Calculated properties

Formula; Symmetry; Theory; Remark; Result
YTa2C3 (yttrium tantalum carbide); P-3m1, #164; DFT (r2SCAN); -; "mass density 10.86 g/cc; decomposition energy (negative if stable) -11 meV/atom; cohesive energy of the solid 7.81 eV per atom; D(EF) 0.25 per eV per atom"
rock-salt HfC; Fm-3m, #225; DFT (r2SCAN); -; cell volume per atom 12 Å3/atom
CsKSe (cesium potassium selenide); P6_3/mmc, #194; hybrid DFT (HSE06); -; calculated Eg 3.1 eV
intermetallic Rb2LiLaBi2; P-4m2, #115; hybrid DFT (HSE06); -; calculated smallest valence-to-conduction band separation at the same k-point 1.43 eV
Al4SbP3; P-43m, #215; LDA (VWN); doubtful: it includes the strain energy of another functional's geometry; E_mix (ref. AlSb and AlP, both F-43m) 56.89 meV/atom
PdSe2; C2/c; optB86b-vdW; -; ΔEf -0.3 eV per atom
K3Au3P2 (potassium gold phosphide); R-3m, #166; DFT (PBEsol); -; net spin moment 0.0 μB/atom
CsYZnF6 (cesium yttrium zinc fluoride); Imma, #74; DFT (PBE); -; "mass density 3.80 g/cc; decomposition energy (negative if stable) 12 meV/atom; cohesive energy of the solid 4.66 eV per atom"